Simulation summary

compound & space group & functional & remark & result \\
\hline
In₃Sb₂As & I4̄m2 & DFT (LDA) & - & volume of the unit cell (12 atoms) 373.2 Å³ \\
Cd2Nb2O7 & Fd-3m & hybrid DFT (HSE06) & - & volume of the unit cell (88 atoms) 1116 Å³; volume per atom 12.68 Å³ \\
PdAuSn₈ & C222 & DFT-PBE & - & volume of the unit cell (20 atoms) 512.7 Å³; volume per atom 25.64 Å³ \\
NaAg5As2S8 & Pm & DFT-PBEsol & - & volume of the unit cell 358.2 Å³; number of atoms in the cell 16; volume per atom 22.39 Å³ \\
cubic ScN & - & DFT (r2SCAN) & - & volume of the unit cell (Z = 4) 91.04 Å³; volume per atom 11.38 Å³ \\
Ra₃GaN₃ & Cmcm & DFT (r2SCAN) & - & volume of the unit cell (28 atoms) 664.2 Å³ \\
HfZrZn₂Cu₂Al₂ & P4̄m2 & WC & - & volume of the unit cell 120.8 Å³; number of atoms in the cell 8 \\
InSc₃O₆ & Pm & SevenNet-0 (machine-learned potential) & - & volume of the unit cell (Z = 1) 129.0 Å³ \\
Fe2Co3Ni3 & Pmmm & DFT-PBEsol & - & volume of the unit cell (8 atoms) 84.56 Å³ \\
KNd₃Te₄ & R3̄m & r2SCAN+rVV10 & - & volume of the unit cell (hexagonal axes, 24 atoms) 817.7 Å³; volume per atom 34.07 Å³ \\
Na₃AsOS₃ & Cmc2₁ & DFT (r2SCAN) & - & volume of the unit cell 679.7 Å³; number of formula units Z 4 \\
CoGe₂ & I4/mcm & DFT (LDA) & - & volume of the unit cell (Z = 4) 158.8 Å³ \\
Zn₃(VO)₂(PO₄)₄ & Fmm2 & DFT (r2SCAN) & - & volume of the unit cell 1390 Å³; number of atoms in the cell 108 \\
AlB2-type LuB₂ & - & HSEsol & - & volume of the unit cell (3 atoms) 33.00 Å³ \\
TiRu4In & F-43m & DFT (r2SCAN) & - & volume of the unit cell (Z = 4) 374.0 Å³ \\
Si₃GeSn₂ & Imm2 & DFT (LDA) & - & volume of the unit cell 286.4 Å³; number of atoms in the cell 12; volume per atom 23.86 Å³ \\
TaRu₂Al & I4̄m2 & r2SCAN+rVV10 & - & volume of the unit cell 116.4 Å³; number of atoms in the cell 8 \\
Nb₂Au & C2/m & HISS & - & volume of the unit cell (12 atoms) 211.9 Å³; volume per atom 17.66 Å³ \\
CaIn5O8 & F-43m & DFT-PBEsol & - & volume of the unit cell (Z = 4) 798.6 Å³ \\
HfW₂N₃ & P3̄m1 & MACE-MPA-0 (machine-learned potential) & doubtful: it relaxed to a cell whose proportions differ from the given one's by over 8% & volume of the unit cell 65.81 Å³; number of atoms in the cell 6 \\
InSe₂ & P2₁/c & r2SCAN+rVV10 & - & volume of the unit cell (Z = 4) 310.2 Å³; volume per atom 25.85 Å³ \\
LiHF₂ & R3̄m & DFT-PBEsol & - & volume of the unit cell (hexagonal axes, 12 atoms) 101.8 Å³ \\
AgCrCl₆ & C2/m & r2SCAN+U+rVV10 & - & volume of the unit cell (16 atoms) 367.0 Å³; volume per atom 22.94 Å³ \\
Re₃Si & Fm3̄m & hybrid DFT (HSE06) & - & volume of the unit cell 222.2 Å³; number of atoms in the cell 16; volume per atom 13.89 Å³ \\
Ag₂ZnAuCl₆ & P1 & r2SCAN+rVV10 & - & volume of the unit cell (Z = 1) 241.2 Å³ \\
NbMoSn₂ & R3̄m & DFT (r2SCAN) & - & volume of the unit cell (hexagonal axes, 156 atoms) 3079 Å³; volume per atom 19.74 Å³ \\
Bi₂NiPtO₆ & R3 & r2SCAN+U & - & volume of the unit cell (hexagonal axes) 376.5 Å³; number of atoms in the cell 30; volume per atom 12.55 Å³ \\
MnIn2 & P4/mmm & DFT (LDA) & - & volume of the unit cell 59.67 Å³; number of formula units Z 1; volume per atom 19.89 Å³ \\
Sc₃AuIn₂ & P4/mmm & HSE12 & - & volume of the unit cell (Z = 1) 128.9 Å³ \\
ordered PbSe₀.₅S₀.₅ & P4/mmm & DFT-PBE & - & volume of the unit cell 114.0 Å³; number of atoms in the cell 4 \\
beta-Sn₃N₄ & - & DFT-PBEsol & - & volume of the unit cell 231.9 Å³; number of formula units Z 2 \\
AuBi2Te & R-3m & SOGGA & doubtful: it relaxed to a cell whose proportions differ from the given one's by over 8% & volume of the unit cell (hexagonal axes) 331.9 Å³; number of atoms in the cell 12 \\